Computed values

GdYZr₂Sb₂ [I4mm, no. 107] / r²SCAN+rVV10 / volume per atom 25 A^3/atom
lead scandium tantalum oxide [P4/mmm, no. 123] / r2SCAN meta-GGA / volume per atom 13 A^3/atom
Cd₈SbAsP₂I₄ [P4̄, no. 81] / r²SCAN+rVV10 / volume per atom 33 A^3/atom
Rh₃PtAl₄ [Pmmm, no. 47] / MACE-MPA-0 (machine-learned potential) / volume per atom 14 A^3/atom
Ba6Sr16Ca7 [I4/mmm] / r2SCAN meta-GGA / volume per atom 59 A^3/atom
Y2In2Te3Se [R3m] / r2SCAN meta-GGA / volume per atom 33 A^3/atom
Sc8FeCo2 [C2/m] / r2SCAN meta-GGA / volume per atom 19 A^3/atom
YPt2CdBi2 [I-42d] / r²SCAN+rVV10 / volume per atom 24 A^3/atom